Compound & Space group & Case & Theory & Remark & Result \\
\hline
Sr2BiGaO6 & I4/m, #87 & - & r2SCAN meta-GGA & - & electron mass (in the ab plane) 0.37 m_e; electron mass (along c) 0.32 m_e \\
Ir2Si3 & P-3m1, #164 & using the Co2Si3 cell parameters & DFT (PBEsol) & - & density of states within about 0.2 eV of the Fermi level 0.189 states/eV per atom; Drude plasma energy (mean over directions) 4.792 eV; Drude plasma energy (in the basal plane) 5.061 eV; Drude plasma energy (along c) 4.203 eV; resistivity times mean free path, ρλ (mean over directions) 16.55 10⁻¹⁶ Ω m²; resistivity times mean free path, ρλ (in the basal plane) 15.56 10⁻¹⁶ Ω m² \\
V12AuAl3 & Pmmm, #47 & - & r2SCAN meta-GGA & - & largest spin moment within a sphere 1.09 μB; best other order less best altermagnet -0.7 meV per magnetic atom \\
La6PdCl11 & C2/m, #12 & - & r2SCAN+rVV10 & - & magnetisation 0.023 T \\
HgBeSe2 & Pna21, #33 & - & r2SCAN meta-GGA & signs depend on the cell's orientation & piezoelectric stress coefficient (e15) 0.13 C/m²; piezoelectric stress coefficient (e24) 0.16 C/m²; piezoelectric stress coefficient (e31) 0.13 C/m²; piezoelectric stress coefficient (e32) 0.14 C/m²; piezoelectric stress coefficient (e33) -0.14 C/m² \\
CdICl & P21/m, #11 & - & r2SCAN+rVV10 & - & hole mass (along b) 0.30 m_e; hole mass (at 9° from c) 2.0 m_e; hole mass (at 9° from the normal to the bc plane) 13 m_e \\
Ta4Nb4Au & I4/mmm & - & r2SCAN meta-GGA & - & bulk modulus 196 GPa \\
dipotassium tetrachloroplatinate & P4/mmm, #123 & - & DFT (PBEsol) & - & lowest optical phonon at the zone centre (negative if imaginary) 78.60 cm⁻¹; mean lattice thermal conductivity at 300 K 0.590 W/(m K); lattice thermal conductivity across the c axis at 300 K 0.629 W/(m K); lattice thermal conductivity along the c axis at 300 K 0.512 W/(m K); mean lattice thermal conductivity at 300 K with a single isotope of each element 0.594 W/(m K) \\
Ag2HgBr2I2 & P1, #1 & - & PBEsol+D3(BJ) & - & theoretical band gap 1.16 eV \\
ordered Sn0.5Si0.5SSe & C2, #5 & - & DFT-LDA & without LO-TO splitting & highest zone-center phonon frequency 524 cm-1 \\
NiGaP & F-43m, #216 & - & AM05 & - & density of states within about 0.2 eV of the Fermi level 0.295 states/eV per atom; mean Fermi velocity 6.311 10⁵ m/s; shear modulus (Hill average) 34.03 GPa; Young's modulus (Hill average) 94.41 GPa; elastic constant C11 168.5 GPa; elastic constant C12 124.8 GPa \\
double perovskite Sr2TmRuO6 & - & for T = 300 K & r2SCAN meta-GGA & - & median free path (heat carriers) 21 nm; median speed (heat carriers) 2.7 km/s; median lifetime (heat carriers) 6.9 ps \\
Rb3NiO3 & C2/m, #12 & - & HSE06 hybrid DFT & - & sizes of the largest moments within atomic spheres (Ni) 1.91 μB; sizes of the largest moments within atomic spheres (O) 0.33 μB \\
Rb3Pb2USe6 & C2/m, #12 & - & r2SCAN+rVV10 & - & electrons per atom (filled shells, Rb 4p) 6.0; band centre from the valence band top (filled shells, Rb 4p) -10.69 eV; electrons per atom (filled shells, Pb 6s) 1.9; band centre from the valence band top (filled shells, Pb 6s) -6.68 eV; electrons per atom (filled shells, Pb 6p) 1.6; electrons per atom (filled shells, U 6d) 2.6 \\
Cu3Ag & Pmmm, #47 & - & r2SCAN meta-GGA & - & shear modulus 32.4 GPa; Young's modulus 90.2 GPa; Poisson ratio 0.39; density 9.56 g/cm³; hydrostatic bulk modulus 140 GPa; universal anisotropy index 14 \\
LuY3S4 & C2/m, #12 & - & r2SCAN meta-GGA & - & electrons per atom (filled shells, Lu 5d) 2.2; electrons per atom (filled shells, Lu 4f) 14; band centre from the Fermi level (filled shells, Lu 4f) -6.30 eV; electrons per atom (filled shells, Y 4d) 2.2; electrons per atom (filled shells, S 3p) 4.6; band centre from the Fermi level (filled shells, S 3p) -5.71 eV \\